Crystal & Symmetry & Functional & Result \\
\hline
HfZr3N4 & #221 & r2SCAN & E_above_hull 40 meV per atom; E_coh 7.24 eV per atom; density of states at the Fermi level 0.32 per eV per atom; unenhanced Sommerfeld coefficient γ 6.08 mJ/(mol K²); mass density 8.84 g/cm3; formation energy E_f calculated with spin–orbit coupling (SOC) -1.919 eV per atom \\
Sc3MnGa3Ge2 & #189 & r2SCAN & E_above_hull 25 meV per atom; E_coh 4.14 eV per atom; density of states at the Fermi level 0.52 per eV per atom; unenhanced Sommerfeld coefficient γ 10.98 mJ/(mol K²); mass density 5.79 g/cm3 \\
TiPdIn2 & #63 & r2SCAN & E_above_hull 153 meV per atom; E_coh 3.69 eV per atom; density of states at the Fermi level 0.36 per eV per atom; unenhanced Sommerfeld coefficient γ 3.36 mJ/(mol K²); mass density 8.15 g/cm3 \\
BaAgSe2 & #123 & r2SCAN+rVV10 & E_above_hull 74 meV per atom; E_coh 3.90 eV per atom; density of states at the Fermi level 0.30 per eV per atom; unenhanced Sommerfeld coefficient γ 2.80 mJ/(mol K²); mass density 5.78 g/cm3 \\
MnCoRhAl & F-43m & r2SCAN & E_above_hull 104 meV per atom; E_coh 4.82 eV per atom; density of states at the Fermi level 0.32 per eV per atom; unenhanced Sommerfeld coefficient γ 3.04 mJ/(mol K²); mass density 7.83 g/cm3 \\
V4SiC2As & P-6m2 & r2SCAN & E_above_hull 54 meV per atom; E_coh 5.76 eV per atom; density of states at the Fermi level 0.63 per eV per atom; unenhanced Sommerfeld coefficient γ 11.92 mJ/(mol K²); mass density 5.96 g/cm3 \\
NiRuAs & #216 & r2SCAN & E_above_hull 59 meV per atom; E_coh 4.79 eV per atom; density of states at the Fermi level 0.47 per eV per atom; unenhanced Sommerfeld coefficient γ 3.33 mJ/(mol K²); mass density 9.11 g/cm3 \\
Ba2MgAu3In4 & #115 & r2SCAN & E_above_hull 65 meV per atom; E_coh 3.15 eV per atom; density of states at the Fermi level 0.57 per eV per atom; unenhanced Sommerfeld coefficient γ 13.4 mJ/(mol K²); mass density 8.36 g/cm3; formation energy E_f calculated with spin–orbit coupling (SOC) -0.595 eV per atom \\